bcc W by DFT (r2SCAN) => root mean square Fermi speed 0.97 ×10⁶ m/s, coupling weighted logarithmic mean phonon energy 19 meV, coupling weighted root mean square phonon energy 20 meV, lambda times mean square phonon energy 110 meV², phonon energy below which half of lambda lies 20 meV, highest phonon energy 28 meV